LaFe3IrSb12 (space group R-3)
functional: DFT-r2SCAN
cell volume (hexagonal axes): 1162 Å³
number of formula units Z: 3
volume per atom: 22.79 Å³

PbSnZr2O6 (space group P4/mmm)
functional: DFT-PBEsol
unit cell volume (10 atoms): 141.6 Å³
volume per atom: 14.16 Å³

CoTa2O6 (space group Fddd)
functional: r²SCAN+U
unit cell volume (72 atoms): 908.6 Å³

KSb4I12Br7Cl24 (space group P1)
functional: rev-vdW-DF2
volume of the conventional unit cell (48 atoms): 1594 Å³
volume per atom: 33.20 Å³

Mg2Ti3CuBi3 (space group P6_3/mcm)
functional: r²SCAN+rVV10
cell volume V (18 atoms): 368.8 Å³
volume per atom: 20.49 Å³

Bi2TeSe2 (space group Cm)
functional: optB86b-vdW
volume of the unit cell: 624.2 Å³
number of atoms in the cell: 20

Cs2ZnCl5 (space group P4/mmm)
functional: DFT (LDA)
unit-cell volume (8 atoms): 223.2 Å³
volume per atom: 27.90 Å³

Ca3Au3PSb2 (space group P-6)
functional: PET-OMat-S (machine-learned potential)
unit cell volume: 209.6 Å³
number of formula units Z: 1

Si7C5 (space group P31m)
functional: DFT-PBEsol
volume of the conventional unit cell: 140.0 Å³
number of formula units Z: 1

ScZr3Co8 (space group R3m)
functional: DFT-PBEsol
unit cell volume (hexagonal axes, 36 atoms): 468.9 Å³
volume per atom: 13.02 Å³

eta2-AlCu (space group C2/m)
functional: DFT-PBE
unit cell volume: 284.0 Å³
number of atoms in the cell: 20

CaCu4P2 (space group Cmmm)
functional: DFT-r2SCAN
cell volume (Z = 2): 200.6 Å³
volume per atom: 14.33 Å³

ZnSe (space group P3m1)
functional: Stillinger-Weber (force field)
volume of the unit cell: 364.4 Å³
number of atoms in the cell: 16

CdGa2O4 (space group P-42m)
functional: rSCAN
unit-cell volume (Z = 1): 98.92 Å³

Mo4O11 (space group Pmc21)
functional: r²SCAN+U
unit cell volume (Z = 8): 1864 Å³
volume per atom: 15.53 Å³

Ti2W3As4 (space group P4_2/m)
functional: DFT-r2SCAN
unit-cell volume: 310.9 Å³
number of formula units Z: 2
volume per atom: 17.27 Å³

zinc-blende GeC (space group F-43m)
functional: GFN1-xTB (tight binding)
volume of the unit cell (Z = 4): 99.36 Å³

vulcanite (CuTe)
functional: PBE+D3
unit cell volume: 91.10 Å³
number of formula units Z: 2

Li2VNbS6 (space group R-3)
functional: DFT-PBE
unit cell volume (hexagonal axes, 30 atoms): 544.1 Å³

RbNaZn2P2 (space group P-3m1)
functional: DFT-PBEsol
unit cell volume: 134.7 Å³
number of atoms in the cell: 6

U2Fe2Ga (space group P4/mbm)
functional: DFT (LDA)
unit cell volume: 154.9 Å³
number of formula units Z: 2
volume per atom: 15.49 Å³

Cu2InScSe3S (space group P1)
functional: DFT (LDA)
cell volume (8 atoms): 179.2 Å³

BaNi2Si2 (space group Cmcm)
functional: DFT-r2SCAN
unit cell volume (Z = 4): 394.4 Å³

In3GaTe2Se2 (space group P3m1)
functional: SevenNet-l3i5+D3(BJ) (machine-learned potential)
volume of the unit cell: 251.2 Å³
number of atoms in the cell: 8
volume per atom: 31.40 Å³

TiNbWAl (space group P4mm)
functional: DFT (LDA)
cell volume: 62.87 Å³
number of formula units Z: 1

CsInHgSe2 (space group Cmme)
functional: r²SCAN+SOC
volume of the unit cell (Z = 4): 721.1 Å³

MgIn(CN2)N (space group R3m)
functional: DFT-r2SCAN
unit-cell volume (hexagonal axes): 209.7 Å³
number of formula units Z: 3

cristobalite-type BPO4
functional: DFT-PBE
unit cell volume: 132.3 Å³
number of atoms in the cell: 12

B2 TiAu (space group Pm-3m)
functional: DFT (LDA)
remark: doubtful
unit cell volume: 32.37 Å³
number of formula units Z: 1

PbHg2SeTe2 (space group Cm)
functional: WC
unit-cell volume (12 atoms): 424.8 Å³
volume per atom: 35.40 Å³

TiCo4Be3 (space group Im-3m)
functional: DFT-r2SCAN
conventional cell volume (16 atoms): 154.2 Å³

BaSrSi4 (space group P-3m1)
functional: DFT-PBEsol
unit cell volume: 141.9 Å³
number of formula units Z: 1